Calculated properties

Crystal; Symmetry; Functional; Mean plasma energy ħω_p [eV]
SrIrN (strontium iridium nitride); P4/mmm; r2SCAN, from the Fermi surface; 5.94
CaCuI (calcium copper iodide); P-3m1; r2SCAN, from the Fermi surface; 2.95
Fe3Rh2Ga; P-3m1; PBE, from the Fermi surface; 3.97
intermetallic CaZn2; P6/mmm; r2SCAN, from the Fermi surface; 6.44
intermetallic Nb2Pd; P-3m1; r2SCAN, from the Fermi surface; 6.37
intermetallic Pt6HgIn5; P-6m2; r2SCAN+rVV10, from the Fermi surface; 5.18
LaCuSb2; P4/nmm; r2SCAN+rVV10, from the Fermi surface; 4.85
LuRuB2; Pnma; r2SCAN, from the Fermi surface; 2.09
Y9Ir7; R-3; r2SCAN, from the Fermi surface; 2.91
intermetallic YZn12; I4/mmm; r2SCAN+rVV10, from the Fermi surface; 5.89
L12 Pt3Ge; Pm-3m; PBEsol, from the Fermi surface; 2.89
Nb6Cu4Ga3; P212121; PBEsol, from the Fermi surface; 1.20